Formula  Symmetry  System  Theory  Remark  Result  experiment
InGaN2  I-42d  Si on Ga's site  r2SCAN with HSE06 band edges  Its formation energy is below zero at every Fermi level, so either the crystal takes up this defect in bulk, or a competing phase that would limit it isn't listed  (+1/0) charge transition level above the VBM 1.49 eV; (+1/0) charge transition level below the CBM 0.01 eV  -
Cs3 Se6 Sr2 U1  C2/m  -  r2SCAN+rVV10 shifted to the HSE06 gap  -  refractive index along c* at a wavelength of 589 nm 2.30; principal refractive index at 589 nm (3° from a) 2.36; nb(589 nm) 2.36  -
Ca2PbFeCl8  P2/m  -  r2SCAN+U+rVV10 shifted to the HSE06 gap  -  photon energy hν at the 1 per micron onset of direct absorption 4.32 eV; calculated offset of the absorption onset above the band gap 0.42 eV; photon energy hν at the 10 per micron onset of direct absorption 5.42 eV; 589 nm absorption coefficient due to k-conserving transitions 0.00 per μm; ideal solar conversion efficiency of a 0.5 micron thick PV cell without phonon-assisted absorption 0.0 %  -
WTi2VC4  C2/m  (010) surface, 4.5 Å film  HSE06  -  WF 4.31 eV  -
Co3 Mo2 Rh3  Pm  -  r2SCAN  -  ħω_p 2.80 eV; rms electron group velocity at EF 2.45 ×10⁵ m/s; electrical resistivity times electron MFP 17.7 ×10⁻¹⁶ Ω m²; lowest plasma frequency ωp 2.25 eV; largest principal plasma frequency 3.40 eV; resistivity scaling figure of merit ρλ for the best axis 11.8 ×10⁻¹⁶ Ω m²  -
orthorhombic FeS2  -  O_S, in the growth that favours it most  r2SCAN with HSE06 band edges  -  defect formation energy at mid-gap 1.89 eV  -
F6 In1 K2 V1  P-1  -  r2SCAN+U  -  net magnetization 0.14 T  -
NbSe2Cl2  P-1  Hf on Nb's site  the study of a defect (r2SCAN+rVV10, against HSE06's band edges)  -  mid-gap defect formation energy in the most favourable chemical-potential limit 0.80 eV  -
Pt1 Si1  Cmcm  -  r2SCAN  -  shear elastic modulus 38.6 GPa; Young's modulus 106 GPa; Poisson's coefficient ν 0.37; crystal density 11.5 g cm⁻³; inverse volume compressibility 105 GPa; universal anisotropy index (5G_V/GR + KV/KR − 6) 4.8  Pt1 Si1 (orthorhombic, Pnma): density 12.4 g/cm³ (298 K)
Ag4 La1 Mg2 Sc1  R-3m  -  r2SCAN  -  CIELAB lightness L* 81; a* value -3; yellowness (b*) 6; chroma (C*ab) 7  -
Co1 Sc4 Te1  P21/m  -  r2SCAN  -  N(EF) 0.53 per eV per atom  -
rock-salt CrC  -  -3% biaxial strain in the (001) plane  PBEsol  -  net magnetization 0.00 μB/atom  -
Al1 Fe1 Ga2 Ir2 Ti3  Amm2  -  r2SCAN  -  net magnetization 0.21 μB/atom  -
Au1 Hf1 Si1  Cmcm  -  r2SCAN  -  mean Hf Bader volume 13.7 Å³; mean Au Bader volume 21.5 Å³; mean Si Bader volume 16.1 Å³  -
stannite-type Cu2CdSnTe4(101)  -  top layer a half-occupied layer of Cd, then Te, from the bulk band edges  HSE06  -  VBM depth below vacuum 5.20 eV  -
K2LiCu3F12  C2  -  r2SCAN  -  ΔEf -2.17 eV per atom  -
YCoB5O10  P21/c  -  r2SCAN+U  -  net magnetization 0.18 μB/atom  -
melt-quenched amorphous silicon tantalum oxide (Ta/(Si+Ta) = 0.34)  -  -  r2SCAN  a learned potential made the glass  calculated Eg (with band tails) 4.337 eV  -
Mn1 Ni3  P63/mmc  -  r2SCAN  -  calculated VBM–CBM gap 0.00 eV  Mn1 Ni3 (ordered fcc, Pm-3m): band gap 0 eV (metallic, no gap)
Ca2 Fe3 Na5 O24 P6  P1  -  r2SCAN+U  -  mean Na Bader volume 8.7 Å³; mean Ca Bader volume 11.4 Å³; mean Fe Bader volume 7.8 Å³; mean P Bader volume 2.8 Å³; mean O Bader volume 14.7 Å³  -
Bi1 Cr1 O9 Se3  P212121  -  r2SCAN+U  -  mean Bi Bader volume 18.7 Å³; mean Cr Bader volume 7.7 Å³; mean Se Bader volume 16.2 Å³; mean O Bader volume 14.8 Å³  -
Ga4 La1 Mg1  P6/mmm  -  r2SCAN  -  N(EF) 0.29 per eV per atom  -
Ge1 O5 Sr3  P4/ncc  N_O, site 16g at 0.08 0.66 0.4  r2SCAN with HSE06 band edges  -  unpaired electron count at charge +1 2; unpaired electron count at charge 0 1; unpaired electron count at charge -1 0.00  -
N2 Ta1 Ti3  Cmcm  -  r2SCAN+DMFT at 600 K, paramagnetic  -  DMFT mass renormalization 1.12; Sommerfeld coefficient γ per formula unit from DMFT 5.9 mJ/(mol K²); DMFT instantaneous local magnetic moment 1.529 μB; DMFT persistent local moment 0.06 μB; paramagnetic DMFT band gap 0.0 eV  -
In6 Ni6 Sc1  Immm  -  r2SCAN  -  ρλ along the worst axis 25.1 ×10⁻¹⁶ Ω m²; transport spin polarization Pt 10 %  -
C4 Ta5 Zr1  P3m1  -  LDA  -  density of electronic states g(E) within roughly 0.2 eV on either side of the Fermi level 0.544 states/eV per atom  -
C1 S3 Tl2  C2/c  -  r2SCAN with spin–orbit coupling  -  thermopower S (undoped, best-conducting direction, 900 K) -418 μV K⁻¹; intrinsic Seebeck coefficient along the second most conductive axis at 900 K -102 μV K⁻¹; zero-doping Seebeck coefficient at 900 K in the third most conductive principal direction -374 μV K⁻¹  -
Au3AsTe4  I-42m  -  PET-OMAD-S (machine-learned potential)  without LO-TO splitting  maximum zone-center phonon frequency (no LO-TO splitting) 176 cm-1  -
S4 Ta1  C2/c  -  r2SCAN+rVV10  -  bulk modulus K 24 GPa  -
Bi1 O56 P16 W7  P-1  -  r2SCAN+U  -  ΔEf -2.32 eV per atom  -
Br5 K2 Ni1  I4mm  Se_Br (5-fold site), 1 in 20  r2SCAN  -  a-axis lattice constant 7.528 Å; c-axis lattice parameter 9.239 Å; average distance from the dopant site to its nearest neighbor 2.350 Å; change in cell volume per atom 1.302 %  -
F1 In1 O3 Se1  P21/m  -  r2SCAN  -  effective mass of electrons 0.58 m0  -